Computed values

1. VInCaF6 (P312, #149): TASK magnetic moment 0.22 μ_B/atom
2. GaSb/InAs on In0.75Al0.25As(001): HSE06 + SOC CBM of InAs relative to GaSb -1.016 eV, VBM of GaSb relative to InAs 0.644 eV, theoretical band gap of GaSb 0.687 eV, theoretical band gap of InAs 0.316 eV [observed: the interface of GaSb with InAs: valence band offset = 0.51 eV (GaSb's edge is the higher, (100) face, derived from measured 0.150 eV band overlap, superlattice optical absorption); the interface of InAs with GaSb: conduction band offset = 0.88 eV (GaSb's edge is the higher, 300 K)]
3. layered perovskite TiLaLiO4: r2SCAN E_hull 23 meV per atom, cohesive energy 6.39 eV/atom, density 4.98 g/cm^3
4. O3-ScNaO2, p-type conduction: HSE06 + SOC (PF/τ)_max (300 K) 30 ×10¹⁰ W/(m K² s), (PF/τ)_max (600 K) 57 ×10¹⁰ W/(m K² s), (PF/τ)_max (900 K) 73 ×10¹⁰ W/(m K² s)
5. FeGe2F6 (C2/c, #15): r²SCAN+U+rVV10 E_hull 155 meV per atom, density 4.07 g/cm^3
6. AlScLa2O6 (R-3, #148): r2SCAN static dielectric constant ε_0 31.5
7. In in place of Si at the interface of C49-TiSi2(131) on Si(111), 1.3×10¹⁴ per cm²: HSE06 (remark: a nearly equal site gives another shift; an idealized interface; the same calculation in r2SCAN failed its lab check) ΔE vs. main interface site (Si site, Si interior) 1.43 eV, dopant energy on the Si lattice site in the third Si atomic layer from the interface, relative to the primary interface site 0.53 eV, dopant energy on the Si lattice site in the second Si atomic layer from the interface, relative to the primary interface site 0.00 eV, energy difference between the substitutional Si site in the first atomic layer of C49-TiSi2 and the main interface site (former minus latter) 0.11 eV, energy difference between X_Si in bulk C49-TiSi2 and the impurity at the main interface site (bulk minus interface) 1.15 eV
8. TcUC2 (Pnma, #62): r2SCAN Tc–C nearest-neighbor distance 2.11 Å, U–C nearest-neighbor distance 2.38 Å
9. Gd0.25Dy0.75VO3 (Pnma, #62), configurationally random alloy: r²SCAN+U formation energy -3.30 eV/atom
10. ScNi2(100) on 4H SiC(10-10): r²SCAN+rVV10 with HSE06 band edges (remark: this method failed a lab check: a barrier's change between two metals on one substrate) Schottky barrier to the conduction band 1.36 eV, Schottky barrier to the valence band 1.78 eV
11. GaCo4Fe7 (P-1, #2): r²SCAN+DMFT at 600 K with a fixed double counting, paramagnetic band gap of the paramagnetic state from DMFT 0.0 eV, max. local √⟨m_z²⟩ (DMFT) 2.57 μB, largest persistent on-site moment along one axis in the paramagnetic DMFT solution 2.22 μB
12. In3P2Sb (I-4m2, #119): r²SCAN+D3(BJ) CBM effective mass 0.03 m0
13. K3TlF4 (Pm-3m): r2SCAN average volume per atom 19.6 A^3/atom
14. MoHf4 (C2/m, #12): vdW-DF-cx (remark: doubtful: it includes the strain energy of another functional's geometry) formation energy 0.04 eV/atom
15. GaGeSe (P-3m1, #164): QSGW theoretical energy gap 1.59 eV
16. In2TeO6 (Pnnm, #58): r2SCAN EFG V_zz (In) -2.83 ×10²¹ V/m², asymmetry parameter η of the In EFG tensor 0.52, In quadrupolar coupling magnitude 52.8 MHz, highest-frequency In NQR line 8.61 MHz, EFG V_zz (Te) -9.20 ×10²¹ V/m², asymmetry parameter η of the Te EFG tensor 0.27
17. Ge3Se4 (C2/m): r2SCAN DOS at E_F 0.33 per eV per atom
18. LaRb3Br6 (C2/m, #12), on the lattice of Rb3LaCl6: HSE06+BSE (remark: doubtful) binding energy of the lowest Q = 0 exciton 1.718 eV, optical gap (lowest bright exciton) 4.188 eV, n at 589 nm including e–h interaction 1.913
19. Pd4MgSc5 (P4/mmm, #123): r2SCAN stiffness coefficient c11 144 GPa, stiffness coefficient c12 72.7 GPa, stiffness coefficient c13 70.4 GPa, stiffness coefficient c33 96.5 GPa, stiffness coefficient c44 45.2 GPa, stiffness coefficient c66 38.2 GPa
20. Pnma Ca2SiO4(100) on C2/m ZnV2O6(001): r²SCAN+rVV10 with HSE06 band edges VBM of Ca2SiO4 relative to ZnV2O6 0.18 eV, CBM of Ca2SiO4 relative to ZnV2O6 2.52 eV
21. Cu5Pt6Sb, (001) surface slab, about 12 Å thick (on the ordered crystal's own axes), with Ni for the outermost Cu: r2SCAN electronic DOS in a window of about ±0.2 eV centered on the Fermi energy 0.656 states/eV per atom, spin polarisation in the vicinity of the Fermi level -36.12 %, max. atomic spin moment m_s 1.133 μB
22. HgCs2F4 (I4/mmm, #139), rubidium replacing cesium (Rb_Cs), 25% Rb: HSE06 theoretical widest band gap in the vicinity of the Fermi level 3.762 eV, theoretical energy gap between occupied and unoccupied states 3.762 eV
23. AlIr2Mo (P4/mmm, #123): PBEsol+DMFT largest paramagnetic-state d-shell local moment at long times 0.135 μB, largest instantaneous d-shell magnetic moment 1.764 μB, effective mass enhancement 1.077
24. Cs2Te5 (C2/m, #12): PBEsol Debye temperature from elastic wave velocities 124.8 K